First-principles data

1. orthorhombic PdS2: PET-OMATPES (a learned potential that was trained on r²SCAN), at its own relaxed structure and not DFT's cell volume (Z = 4) 240.7 Å³
2. Zr2N2Se (P-3m1): PET-OMat-S (machine-learned potential) cell volume 77.43 Å³, number of atoms in the cell 5
3. BeAgVO4 (I-4): r²SCAN-L cell volume (14 atoms) 182.5 Å³
4. Mg2CdZn5Se8 (R3m): PET-OMat-S (machine-learned potential) cell volume (hexagonal axes) 1210 Å³, number of formula units Z 3
5. Nb2WCo4Cu (Pmmm): DFT-PBEsol cell volume 100.3 Å³, number of formula units Z 1
6. α-TeO2 (P41212): r²SCAN+D3(BJ) cell volume (12 atoms) 176.1 Å³
7. Suzuki-type Li6MgBr8 (Fm-3m): r²SCAN+rVV10 cell volume (Z = 4) 1290 Å³, volume per atom 21.50 Å³
8. Bi2Sb2Se3STe2 (R3m): PBE+D3(BJ) cell volume (hexagonal axes) 1702 Å³, number of formula units Z 6
9. CsMn4S8 (R-3m): DFT-r2SCAN cell volume (hexagonal axes) 1038 Å³, number of atoms in the cell 39
10. rock-salt HfN (Fm-3m): MS2 cell volume (8 atoms) 90.88 Å³
11. Ga4PAs3 (Pc): GFN1-xTB (tight binding) cell volume 377.7 Å³, number of formula units Z 2
12. Lu3Pd6Ag2Au (C2/m): DFT-r2SCAN cell volume 412.8 Å³, number of formula units Z 2